tetragonal LiVO2 (I41/amd) by MACE-MPA-0 (machine-learned potential) -> unit-cell volume 308.2 Å³, number of atoms in the cell 32